Simulation summary

Task: estimate the r2SCAN+rVV10 result for AgGa2Se4 (space group P-42m, No. 111).
Answer: hull distance 61 meV atom⁻¹, cohesive energy 3.34 eV/atom, DOS(EF) 0.48 per eV per atom, unrenormalised electronic heat capacity coefficient 7.98 mJ/(mol K²) and density ρ 5.37 g/cm³

Task: estimate the r2SCAN result for CaNi2GeSi (space group I4mm, No. 107).
Answer: hull distance 14 meV atom⁻¹, cohesive energy 4.59 eV/atom, DOS(EF) 0.56 per eV per atom, unrenormalised electronic heat capacity coefficient 6.65 mJ/(mol K²) and density ρ 5.45 g/cm³

Q: What does r2SCAN give for Sc2HfPt3 (space group Immm, No. 71)?
A: The hull distance is 9 meV atom⁻¹, the cohesive energy is 6.52 eV/atom, the DOS(EF) is 0.51 per eV per atom, the unrenormalised electronic heat capacity coefficient is 7.20 mJ/(mol K²), the density ρ is 12.71 g/cm³ and the SOC-corrected formation energy is -1.263 eV/atom.

Q: What does r2SCAN give for VNi2Pd6 (space group C2/m, No. 12)?
A: The hull distance is 55 meV atom⁻¹, the cohesive energy is 4.39 eV/atom, the DOS(EF) is 0.93 per eV per atom, the unrenormalised electronic heat capacity coefficient is 19.80 mJ/(mol K²) and the density ρ is 10.76 g/cm³.